DFT results

* HfZr3O8 [P1], ε_biax = +1.5% in the (001) plane, all other strains zero: r²SCAN mean distance to the nearest neighbour 2.081 Å, shortest distance from O to its first shell of neighbours 2.044 Å, longest distance from O to its first shell of neighbours 2.312 Å
* Ru3Si [Fm-3m], at the lattice parameters of Fe3Si: r²SCAN mean distance to the nearest neighbour 2.435 Å, mean distance from the Ru site to its 8 nearest neighbours 2.435 Å
* rock-salt CsF [Fm-3m], ε_biax = +2.25% in the (001) plane, all other strains zero: r²SCAN mean distance to the nearest neighbour 3.007 Å, shortest distance from F to its first shell of neighbours 3.007 Å, longest distance from F to its first shell of neighbours 3.075 Å
* Cu2InAlS4 [I-42m], -4.5% uniaxial strain along [001], other dimensions held: HSE06 mean distance to the nearest neighbour 2.281 Å, shortest distance from S to its first shell of neighbours 2.243 Å, longest distance from S to its first shell of neighbours 2.455 Å
* PtN2 [Pa-3], ε_biax = +1.6% in the (001) plane, all other strains zero: HSE06 mean distance to the nearest neighbour 1.636 Å, shortest distance from Pt to its first shell of neighbours 2.072 Å, longest distance from Pt to its first shell of neighbours 2.098 Å
* Ge2SeTe [R3m], ε = +3% along [1-100], all other strain components zero: r2SCAN+rVV10 mean distance to the nearest neighbour 2.686 Å, shortest distance from Ge to its first shell of neighbours 2.609 Å, longest distance from Ge to its first shell of neighbours 2.794 Å
* ZrCrAs [Pnma], at the lattice parameters of ZrCrP: r²SCAN mean distance to the nearest neighbour 2.533 Å, mean distance from the As site to its 9 nearest neighbours 2.611 Å
* (11-20) Hf4ZnInC2 surface [P-6m2], 8.2 Å thick film: r²SCAN mean distance to the nearest neighbour 2.329 Å, distance between the film's outermost nuclei 6.517 Å, shortest distance between two atoms 2.125 Å
* Fe4Ni3 [I4/mmm], -3.6% uniaxial strain along [001], other dimensions held: r²SCAN mean distance to the nearest neighbour 2.450 Å, shortest distance from Ni to its first shell of neighbours 2.429 Å, longest distance from Ni to its first shell of neighbours 2.491 Å
* CrCu5 [Cmmm], at the lattice parameters of CrNi5: GGA-PBEsol mean distance to the nearest neighbour 2.440 Å, mean distance from the Cu site to its 12 nearest neighbours 2.454 Å
* HfCrP, (001)-oriented film, ca. 8 Å thick, outermost hafnium exchanged for zirconium: GGA-PBEsol mean distance to the nearest neighbour 2.458 Å, height between the outermost atoms 6.157 Å, distance from a replaced site to the nearest atom of the rest of the film 2.634 Å
* (11-20) K6O2Se surface [P-31m], 3.4 Å thick film: HSE06 mean distance to the nearest neighbour 2.549 Å, distance between the film's outermost nuclei 2.694 Å, shortest distance between two atoms 2.462 Å
* (110) BaCa2Mg surface [P4mm], 11.6 Å thick film: r²SCAN mean distance to the nearest neighbour 3.520 Å, distance between the film's outermost nuclei 9.364 Å, shortest distance between two atoms 3.262 Å
* (101) TaRu5Si4 surface [P4/mmm], 11.4 Å thick film: r²SCAN mean distance to the nearest neighbour 2.445 Å, distance between the film's outermost nuclei 10.62 Å, shortest distance between two atoms 2.347 Å